First-principles data

r2SCAN shifted to the HSE06 gap gives disilver chromate in #121 an ordinary refractive index at 589 nm of 2.53 and a real part of the refractive index for E ∥ c at 589 nm of 2.98.